DFT results

platinum scandium zirconium oxide PtSc₂ZrO₆ (space group No. 65) / r²SCAN / bulk modulus: 203 GPa
TlSmTe2 (space group R-3m), at 300 K / r²SCAN+rVV10 / median free path (heat carriers): 17 nm / median speed (heat carriers): 1.4 km/s / median lifetime (heat carriers): 11 ps
Mg₂ZnSeS₂ (space group No. 36) / r²SCAN + SOC / valence split off energy: 0.20 eV / valence spin splitting: 0.00 meV / conduction spin splitting: 0.00 meV
Fe2CoRu (space group Fm-3m) / G0W0 from PBEsol / lifetime of electrons at 2 eV by G0W0 from PBEsol: 3.0 fs / inelastic mean free path of electrons at 2 eV by G0W0 from PBEsol: 1.4 nm / inelastic mean free path of electrons at 5 eV by G0W0 from PBEsol: 1.2 nm / lifetime of holes at 2 eV by G0W0 from PBEsol: 4.5 fs / inelastic mean free path of holes at 2 eV by G0W0 from PBEsol: 0.7 nm / ratio of majority to minority electrons' paths at 2 eV by G0W0 from PBEsol: 17.3
barium radium selenide BaRaSe₂ (space group No. 123), (1,1) superlattice / LAK (remark: doubtful) / mean electron mass: 0.45 electron masses
zirconium platinum nitride Zr₃PtN (space group No. 63) / r²SCAN / resistivity times mean free path along worst axis: 21.6 ×10⁻¹⁶ Ω m²
Th6As2P3S (space group C2/m) / r²SCAN+rVV10 / nearest neighbours (Th–P): 2.89 Å / nearest neighbours (Th–S): 2.97 Å / nearest neighbours (Th–As): 2.98 Å
C6H11N3O3 (space group P21) / r²SCAN+rVV10 / energy of formation: -0.4 eV per atom
thallium holmium plutonium sulfide Tl₃Ho₂PuS₆ (space group No. 12) / r²SCAN+rVV10 (remark: 4f levels left out) / energy above hull: 1 meV/atom / density: 7.37 g/cm³ / net moment without 4f moments: 0.00 μB per formula unit
K3Np(PO4)2 (space group P21/m) / r²SCAN shifted to the HSE06 gap / refractive index at long wavelengths: 1.65 / electronic permittivity: 2.72 / refractive index at 589 nm: 1.66 / birefringence at long wavelengths: 0.014 / birefringence at 589 nm: 0.017 / Abbe number: 63
bismuth nickel telluride BiNiTe (space group No. 156) / r²SCAN+rVV10 / bulk modulus: 52 GPa
Mg2P2Se6 (space group C2/m) / r²SCAN+rVV10 / theoretical layer band gap: 2.47 eV